Computed values

r²SCAN+rVV10 with HSE06 band edges gives an arsenic vacancy (V(As)) in As4 Ge1 Te7 in P-3m1 (site 2d at 1/3 2/3 0.16) a charge-state transition level (0/1−) referenced to the VBM of 0.00 eV, a charge-state transition level (0/1−) under the CBM of 0.51 eV, a charge-state transition level (1−/2−) referenced to the VBM of 0.00 eV, a charge-state transition level (1−/2−) under the CBM of 0.51 eV, a charge-state transition level (2−/3−) referenced to the VBM of 0.01 eV and a charge-state transition level (2−/3−) under the CBM of 0.50 eV.